Computed values

Si$_{5}$C (space group P2/m, monoclinic), neutral helium in an interstitial position, 24-atom cell, C-rich | r2SCAN meta-GGA | formation energy: 1.32 eV
rock-salt SrSe (space group Fm-3m), F on Se's site, in the growth that favours it most | r2SCAN+rVV10 with HSE06 band edges (remark: further charges may be stable) | formation energy with Fermi level at valence band top (charge +1): -1.56 eV | formation energy with Fermi level at valence band top (charge -1): 4.65 eV
CuZn$_{2}$Au$_{3}$Ni$_{6}$ (space group C2/m, monoclinic) | HISS (remark: doubtful: the cell isn't fully relaxed) | volume: 13.6 Å³/atom
La2TaIr4Ge3 (space group P-4m2) | r2SCAN meta-GGA | bulk modulus: 165 GPa
Ba2CuAgN (space group P21/m) | r2SCAN+rVV10 | plasma frequency: 2.43 eV | rms Fermi velocity: 4.76 ×10⁵ m/s | resistivity times mean free path: 42.4 ×10⁻¹⁶ Ω m² | lowest plasma frequency: 0.82 eV | highest plasma frequency: 3.53 eV | resistivity times mean free path along best axis: 23.7 ×10⁻¹⁶ Ω m²
Mo$_{5}$Nb (space group Cmmm, orthorhombic) | r2SCAN meta-GGA | phonon energy below which half of the resistivity at 77 K lies: 23 meV
Zr5Ge2 (space group C2/c) | r2SCAN meta-GGA (remark: another defect is cheaper) | energy of the cheapest swap of two unlike atoms: 3.48 eV
VRbFr$_{2}$F$_{6}$ (space group R-3m, rhombohedral) | r2SCAN+U | distance to the next valence band of its spin: 0.00 eV